Compound; Space group; Case; Functional; Remark; Result
orthorhombic CdSnAsP; I212121, #24; (110)-oriented surface, CdSnP2-terminated, with CdSnAs2 beneath, from the bulk band edges; HSE06 hybrid DFT; -; surface EA 4.62 eV
monoclinic CsKPH5; Cm, #8; -; r2SCAN meta-GGA; -; average volume per atom 19.0 Å3/atom
La2O2(CN2); P-3m1; -; r2SCAN meta-GGA; -; "highest phonon frequency ω_max 2190 cm-1; zone-center wavenumber ν_LO of the highest longitudinal mode 2190 cm-1; average phonon frequency 417 cm-1; Debye temperature from the mean phonon frequency 799 K; largest gap in the vibrational density of states (VDOS) 713 cm-1; zero-point energy 77.5 meV per atom"
cubic PtCuBe4; F-43m, #216; -; MS2; -; net spin moment 0.00 μB/atom
C32H22F10N2O6; P-1; O vacancy, site 2i at 0.23 0.3 0.81, in equilibrium with the phases into which the crystal would decompose; r2SCAN+rVV10 with HSE06 band edges; -; formation energy ΔE_f with the Fermi level at the center of the bandgap 0.86 eV
monoclinic ordered SnS0.5Se1.5; C2/m, #12; -; M06-SX; -; computed direct band gap 1.482 eV
cubic HfMoMn4; F-43m, #216; -; r2SCAN meta-GGA; -; "elastic stiffness C11 216 GPa; elastic stiffness C12 56.8 GPa; elastic stiffness C44 85.9 GPa"
trigonal HgSnS; P3m1, #156; -; GGA-PBEsol; -; lowest q = 0 optical phonon frequency ν_opt (minus sign if imaginary) 69.39 cm-1
monoclinic Rb2In2As2O; C2/m, #12; -; r2SCAN+rVV10; -; "electron DOS mass m_de 0.17 m_0; 300 K effective density of conduction-band states N_C 1.8e+18 cm^-3; energy separation to the next conduction band 0.68 eV; hole effective mass 0.94 m_0; m_dh* 3.1 m_0; hole effective density of states (Nv) at 300 K 1.4e+20 cm^-3"
hexagonal Tb2Ni12Ge7; P-6, #174; (10-10)-oriented surface; RPBE; -; "H adsorption energy (RPBE) -0.67 eV; DFT-RPBE CH3 adsorption energy 0.52 eV; difference in adsorption energy (H minus CH3) calculated with the RPBE functional -1.20 eV"
Ag2MgF4; Cmmm; -; HSE06 hybrid DFT; -; computed band gap 3.24 eV
monoclinic Cs2OsO2Cl4; C2/m, #12; -; r2SCAN+D3(BJ)-ATM; doubtful; hole eff. mass (directional harmonic avg.) 4.260 m_0
TiNiGe; P4/nmm; -; MACE-MPA-0 (machine-learned potential); without LO-TO splitting; top zone-centre optical mode 274 cm-1
Fe2P-type Pd2Ge; -; +3.6% shear strain between [0001] and [11-20]; r2SCAN meta-GGA; -; "DOS near E_F (about ±0.2 eV) 0.238 states/eV per atom; strain energy per atom 4.995 meV per atom; stress in shear 2.938 GPa"
orthorhombic LaGe2; Cmmm, #65; -; r2SCAN meta-GGA; -; net spin moment 0.00 μB/atom
monoclinic Rh3GeBi2; Cm, #8; -; SG4; -; DOS near E_F (about ±0.4 eV) 0.545 states/eV per atom